DFT results

crystal & symmetry & functional & result \\
\hline
HfZr2C3 & P-3m1 & r²SCAN & unit cell volume 77.28 Å³; number of formula units Z 1 \\
HfRuRhIn & P4/nmm & r²SCAN & unit cell volume (8 atoms) 132.1 Å³ \\
tetragonal PbTiO3 & P4mm & TPSS & volume of the unit cell (Z = 1) 62.36 Å³ \\
Rb3GdMgHfO6 & P-6c2 & r2SCANh & unit cell volume 372.2 Å³; number of formula units Z 2; volume per atom 15.51 Å³ \\
Cs6K4CuAgSb4 & P2/m & SevenNet-0 (machine-learned potential) & cell volume 682.4 Å³; number of formula units Z 1 \\
SiC & Cmc2_1 & PBE & unit-cell volume (40 atoms) 426.4 Å³ \\
C3NH5Br & P-1 & LDA & volume of the conventional unit cell 197.9 Å³; number of formula units Z 2; volume per atom 9.893 Å³ \\
SnPbGe2Te6 & P312 & LDA & unit cell volume 306.2 Å³; number of formula units Z 1 \\
Ca3MgSi2 & P2_1/m & LAK & unit cell volume 299.9 Å³; number of atoms in the cell 12; volume per atom 24.99 Å³ \\
AgScW2O8 & C2/c & r²SCAN & unit cell volume 590.9 Å³; number of formula units Z 4 \\
Ti3CuN2 & P6_3/mmc & HISS & cell volume V 135.4 Å³; number of atoms in the cell 12; volume per atom 11.28 Å³ \\
SrAg2S2 & I4/mmm & PET-OMAD-S (machine-learned potential) & unit cell volume (Z = 2) 204.7 Å³ \\
PNbSe4 & Cmmm & PBE & cell volume 282.6 Å³; number of formula units Z 2; volume per atom 23.55 Å³ \\
W2Co3PtNi2 & Pmm2 & MACE-MPA-0 (machine-learned potential) & unit-cell volume (8 atoms) 99.73 Å³; volume per atom 12.47 Å³ \\
PbZrN2 & R-3m & AM05 & unit cell volume (hexagonal axes, Z = 3) 173.9 Å³ \\
MgPdCu2 & P4/mmm & r²SCAN & unit cell volume 54.16 Å³; number of formula units Z 1 \\
CsRb2KH4 & Cmmm & PET-OMAD-S (machine-learned potential) & unit cell volume 418.4 Å³; number of formula units Z 2; volume per atom 26.15 Å³ \\
CoS2 & Pa-3 & r²SCAN & unit cell volume (12 atoms) 169.0 Å³ \\
monoclinic SiAs & - & optB86b-vdW & cell volume (Z = 12) 545.8 Å³ \\
K2Li3InTe4 & P-3m1 & HSEsol & cell volume V 609.8 Å³; number of atoms in the cell 20 \\
LiMgVO4 & Cmcm & r2SCAN+rVV10 & cell volume 296.5 Å³; number of atoms in the cell 28 \\
SrMoO4 & I4_1/amd & PBE & unit cell volume 414.5 Å³; number of formula units Z 4; volume per atom 17.27 Å³ \\
Sc2GaN3 & Immm & PBEsol & unit-cell volume (12 atoms) 128.1 Å³ \\
SrLaCuTiO6 & P2/c & r²SCAN & cell volume (40 atoms) 470.4 Å³; volume per atom 11.76 Å³ \\